Computed values

ZnInAlO4 in Cmcm, Li on Zn's site by r²SCAN with HSE06 band edges (remark: further charges may be stable) -> photoluminescence linewidth at 300 K for recombination of a conduction-band electron with the defect in charge state 0 0.67 eV
Li<sub>8</sub>N<sub>2</sub>Te in I4<sub>1</sub>md, N-site Si by r²SCAN with HSE06 band edges (remark: further charges may be stable) -> emission FWHM at 300 K for hole capture in charge state -1 0.48 eV
WOF<sub>4</sub> in I4, F self-interstitial by r²SCAN+rVV10 with HSE06 band edges -> emission FWHM at 300 K for hole capture in charge state -1 0.70 eV
LaInGeS<sub>4</sub> in P2<sub>1</sub>, Ge vacancy by r²SCAN+rVV10 with HSE06 band edges -> photoluminescence linewidth at 300 K for recombination of a conduction-band electron with the defect in charge state -1 0.43 eV
CaMg<sub>3</sub>SiN<sub>4</sub> in I4<sub>1</sub>/a, Ca-on-Mg antisite, frac. coords [0.01, 0.38, 0.32], Wyckoff symbol 16f by r²SCAN with HSE06 band edges -> photoluminescence linewidth at 300 K for recombination of a conduction-band electron with the defect in charge state +1 0.56 eV
Tl2HfSe3 in P21/m, Nb on Hf's site by r²SCAN+rVV10 with HSE06 band edges -> emission FWHM at 300 K for hole capture in charge state -1 0.31 eV
BaAl(BO<sub>3</sub>)F<sub>2</sub> in P-62c, O-site N by r²SCAN with HSE06 band edges -> photoluminescence linewidth at 300 K for recombination of a conduction-band electron with the defect in charge state 0 0.89 eV
BaLu<sub>2</sub>O<sub>4</sub> in Pnma, Lu self-interstitial by DD-RSH-CAM (remark: further charges may be stable) -> emission FWHM at 300 K for hole capture in charge state +2 0.48 eV